tetragonal AgGa₅Bi [#123] by r²SCAN → width of the hyperbolic region 0.00 eV, average interband ε₂ between 800 and 2500 nm 76
LaSc2Rh [P4/mmm] by r²SCAN → width of the hyperbolic region 0.00 eV, average interband ε₂ between 800 and 2500 nm 40
La3Cu2Zn2P4 [P-3m1] by r²SCAN → width of the hyperbolic region 0.08 eV, average interband ε₂ between 800 and 2500 nm 5.8
Hf6NiP2 [P-62m] by r²SCAN → width of the hyperbolic region 0.00 eV, average interband ε₂ between 800 and 2500 nm 28
tetragonal Y₃AuGa₁₂ [#123] by r²SCAN → width of the hyperbolic region 0.00 eV, average interband ε₂ between 800 and 2500 nm 61
rhombohedral Pt₂AuGe₄ [#166] by r²SCAN → width of the hyperbolic region 0.00 eV, average interband ε₂ between 800 and 2500 nm 44
orthorhombic Sc₂ZrRu₂ [#65] by r²SCAN → width of the hyperbolic region 0.00 eV, average interband ε₂ between 800 and 2500 nm 19
tetragonal WAlSi [#107] by r²SCAN → width of the hyperbolic region 0.02 eV, average interband ε₂ between 800 and 2500 nm 19